Calculated properties

| compound | symmetry | method | average DOS within approximately ±0.2 eV of the Fermi level [states/eV per atom] | mean Fermi velocity ⟨v_F⟩ [10⁵ m/s] |
|---|---|---|---|---|
| NbP | #63 | r²SCAN | 0.484 | 4.780 |